Simulation summary

Pt3Rh2V4 (#12) | r2SCAN | Drude plasma energy ħΩ_p 2.46 eV | Fermi-surface rms average of v_F 2.11 ×10⁵ m/s | resistivity–mean free path product (ρλ) 18.4 ×10⁻¹⁶ Ω m² | minimum plasma frequency 1.83 eV | maximum plasma energy ħω_p 3.03 eV | figure of merit ρλ along the optimal transport axis 12.5 ×10⁻¹⁶ Ω m²
B2Fe2Y (#139) | r2SCAN | Drude plasma energy ħΩ_p 3.43 eV | Fermi-surface rms average of v_F 4.07 ×10⁵ m/s | resistivity–mean free path product (ρλ) 20.4 ×10⁻¹⁶ Ω m² | minimum plasma frequency 3.30 eV | maximum plasma energy ħω_p 3.67 eV | figure of merit ρλ along the optimal transport axis 19.5 ×10⁻¹⁶ Ω m²
AsTe2 (#12) | r2SCAN+rVV10 | Drude plasma energy ħΩ_p 4.04 eV | Fermi-surface rms average of v_F 7.00 ×10⁵ m/s | resistivity–mean free path product (ρλ) 23.9 ×10⁻¹⁶ Ω m² | minimum plasma frequency 2.88 eV | maximum plasma energy ħω_p 5.15 eV | figure of merit ρλ along the optimal transport axis 18.1 ×10⁻¹⁶ Ω m²
Mg2GaAl (P4/mmm) | r2SCAN | Drude plasma energy ħΩ_p 9.20 eV | Fermi-surface rms average of v_F 13.0 ×10⁵ m/s | resistivity–mean free path product (ρλ) 7.81 ×10⁻¹⁶ Ω m² | minimum plasma frequency 8.57 eV | maximum plasma energy ħω_p 9.49 eV | figure of merit ρλ along the optimal transport axis 7.37 ×10⁻¹⁶ Ω m²
In2Pt9Sn (#123) | r2SCAN | Drude plasma energy ħΩ_p 3.40 eV | Fermi-surface rms average of v_F 3.28 ×10⁵ m/s | resistivity–mean free path product (ρλ) 15.2 ×10⁻¹⁶ Ω m² | minimum plasma frequency 3.16 eV | maximum plasma energy ħω_p 3.51 eV | figure of merit ρλ along the optimal transport axis 14.3 ×10⁻¹⁶ Ω m²
VSnSb (Fmmm) | r2SCAN | Drude plasma energy ħΩ_p 2.51 eV | Fermi-surface rms average of v_F 3.77 ×10⁵ m/s | resistivity–mean free path product (ρλ) 32.0 ×10⁻¹⁶ Ω m² | minimum plasma frequency 2.09 eV | maximum plasma energy ħω_p 2.80 eV | figure of merit ρλ along the optimal transport axis 26.9 ×10⁻¹⁶ Ω m²
Hf3Rh3Ti2 (#71) | r2SCAN | Drude plasma energy ħΩ_p 3.24 eV | Fermi-surface rms average of v_F 3.68 ×10⁵ m/s | resistivity–mean free path product (ρλ) 19.2 ×10⁻¹⁶ Ω m² | minimum plasma frequency 2.11 eV | maximum plasma energy ħω_p 4.36 eV | figure of merit ρλ along the optimal transport axis 11.4 ×10⁻¹⁶ Ω m²
SiTeSe (C2/m) | r2SCAN+rVV10 | Drude plasma energy ħΩ_p 3.74 eV | Fermi-surface rms average of v_F 6.77 ×10⁵ m/s | resistivity–mean free path product (ρλ) 30.8 ×10⁻¹⁶ Ω m² | minimum plasma frequency 0.41 eV | maximum plasma energy ħω_p 6.30 eV | figure of merit ρλ along the optimal transport axis 12.3 ×10⁻¹⁶ Ω m²